Calculated properties

HSE06 + spin-orbit coupling run on GeSi3 in P-4m2, electrons finished: maximum PF/τ at 300 K with a Seebeck coefficient of at least 100 μV/K in magnitude = 6.3 ×10¹⁰ W/(m K² s), maximum PF/τ at 600 K with a Seebeck coefficient of at least 100 μV/K in magnitude = 28 ×10¹⁰ W/(m K² s)
r2SCAN + spin-orbit coupling run on Mg4P6N12Te in I-43m, electrons finished: maximum PF/τ at 300 K with a Seebeck coefficient of at least 100 μV/K in magnitude = 7.3 ×10¹⁰ W/(m K² s), maximum PF/τ at 600 K with a Seebeck coefficient of at least 100 μV/K in magnitude = 25 ×10¹⁰ W/(m K² s)
r2SCAN + spin-orbit coupling run on Zn3GaRhO6 (zinc gallium rhodium oxide) in R3m, rhombohedral, holes in the valence band (remark: The undoped crystal's own electrons and holes change the coefficient by 10 μV/K or more up to 10¹⁸ per cm³ at 600 K and up to 10¹⁹ at 900 K, and the second set's often at heavier doping and lower temperature too. Those values, of which some even have their sign reversed, hang on the gap, and on giving electrons and holes the same relaxation time. r2SCAN usually makes a gap too narrow. HSE06 gives these bands a gap of 2.30 eV; The holes are so heavy that they may hop rather than move in bands, which the calculation assumes) finished: maximum PF/τ at 300 K = 7.2 ×10¹⁰ W/(m K² s), maximum PF/τ at 600 K = 13 ×10¹⁰ W/(m K² s), maximum PF/τ at 900 K = 18 ×10¹⁰ W/(m K² s)
r2SCAN + spin-orbit coupling run on MgHg2CdSe4 (magnesium mercury cadmium selenide) in I-42m, tetragonal, holes in the valence band (remark: The undoped crystal's own electrons and holes change the coefficient by 10 μV/K or more up to 10¹⁸ per cm³ at 600 K and up to 10¹⁹ at 900 K, and the second set's often at heavier doping and lower temperature too. Those values, of which some even have their sign reversed, hang on the gap, and on giving electrons and holes the same relaxation time. r2SCAN usually makes a gap too narrow. HSE06 gives these bands a gap of 1.03 eV) finished: maximum PF/τ at 300 K = 8.0 ×10¹⁰ W/(m K² s), maximum PF/τ at 600 K = 29 ×10¹⁰ W/(m K² s), maximum PF/τ at 900 K = 52 ×10¹⁰ W/(m K² s)
r2SCAN + spin-orbit coupling run on SeS in C2, monoclinic, holes in the valence band finished: maximum PF/τ at 300 K = 11 ×10¹⁰ W/(m K² s), maximum PF/τ at 600 K = 30 ×10¹⁰ W/(m K² s), maximum PF/τ at 900 K = 45 ×10¹⁰ W/(m K² s)
r2SCAN + spin-orbit coupling run on K3VO3S in P21/m, monoclinic, holes in the valence band (remark: The holes are so heavy that they may hop rather than move in bands, which the calculation assumes) finished: maximum PF/τ at 300 K = 5.4 ×10¹⁰ W/(m K² s), maximum PF/τ at 600 K = 5.9 ×10¹⁰ W/(m K² s), maximum PF/τ at 900 K = 5.6 ×10¹⁰ W/(m K² s)
r2SCAN + spin-orbit coupling run on La4N2Se3 in C2/c, monoclinic, holes in the valence band finished: maximum PF/τ at 300 K = 16 ×10¹⁰ W/(m K² s), maximum PF/τ at 600 K = 21 ×10¹⁰ W/(m K² s), maximum PF/τ at 900 K = 23 ×10¹⁰ W/(m K² s)
r2SCAN + spin-orbit coupling run on TiSn9O20 (titanium tin oxide) in C2/m, monoclinic, n-type carriers finished: maximum PF/τ at 300 K = 2.1 ×10¹⁰ W/(m K² s), maximum PF/τ at 600 K = 5.8 ×10¹⁰ W/(m K² s), maximum PF/τ at 900 K = 9.6 ×10¹⁰ W/(m K² s)
HSE06 + spin-orbit coupling run on malayaite (CaSnSiO5), holes in the valence band finished: maximum PF/τ at 300 K = 15 ×10¹⁰ W/(m K² s), maximum PF/τ at 600 K = 22 ×10¹⁰ W/(m K² s), maximum PF/τ at 900 K = 24 ×10¹⁰ W/(m K² s)
r2SCAN + spin-orbit coupling run on Sr2NbO3N in Cmcm, orthorhombic, n-type carriers (remark: The undoped crystal's own electrons and holes change the coefficient by 10 μV/K or more up to 10¹⁸ per cm³ at 900 K, and the second set's often at heavier doping and lower temperature too. Those values hang on the gap, and on giving electrons and holes the same relaxation time. r2SCAN usually makes a gap too narrow. HSE06 gives these bands a gap of 1.52 eV) finished: maximum PF/τ at 300 K = 9.5 ×10¹⁰ W/(m K² s), maximum PF/τ at 600 K = 18 ×10¹⁰ W/(m K² s), maximum PF/τ at 900 K = 26 ×10¹⁰ W/(m K² s)
HSE06 + spin-orbit coupling run on BiMg2GaO6 in R3, holes finished: maximum PF/τ at 300 K = 23 ×10¹⁰ W/(m K² s), maximum PF/τ at 600 K = 38 ×10¹⁰ W/(m K² s), maximum PF/τ at 900 K = 40 ×10¹⁰ W/(m K² s)
r2SCAN + spin-orbit coupling run on MgSc2S4 thiospinel, n-type carriers finished: maximum PF/τ at 300 K = 9.4 ×10¹⁰ W/(m K² s), maximum PF/τ at 600 K = 30 ×10¹⁰ W/(m K² s), maximum PF/τ at 900 K = 53 ×10¹⁰ W/(m K² s)
HSE06 + spin-orbit coupling run on wurtzite ZnTe in P63mc, holes finished: maximum PF/τ at 300 K with a Seebeck coefficient of at least 100 μV/K in magnitude = 4.6 ×10¹⁰ W/(m K² s)
r2SCAN + spin-orbit coupling run on hexagonal BaI2, n-type carriers finished: maximum PF/τ at 300 K = 3.0 ×10¹⁰ W/(m K² s), maximum PF/τ at 600 K = 8.3 ×10¹⁰ W/(m K² s), maximum PF/τ at 900 K = 15 ×10¹⁰ W/(m K² s)
HSE06 + spin-orbit coupling run on BaLa2In2S7 (barium lanthanum indium sulfide) in Pbam, orthorhombic, n-type carriers finished: maximum PF/τ at 600 K = 10 ×10¹⁰ W/(m K² s), maximum PF/τ at 900 K = 18 ×10¹⁰ W/(m K² s)
r2SCAN + spin-orbit coupling run on Ag8Te3Se in P1, triclinic, n-type carriers (remark: The undoped crystal's own electrons and holes change the coefficient by 10 μV/K or more up to 10¹⁹ per cm³ at 600 K and up to 10¹⁹ at 900 K, and the second set's often at heavier doping and lower temperature too. Those values hang on the gap, and on giving electrons and holes the same relaxation time. r2SCAN usually makes a gap too narrow. HSE06 gives these bands a gap of 0.56 eV) finished: maximum PF/τ at 300 K = 2.3 ×10¹⁰ W/(m K² s), maximum PF/τ at 600 K = 5.5 ×10¹⁰ W/(m K² s), maximum PF/τ at 900 K = 10 ×10¹⁰ W/(m K² s)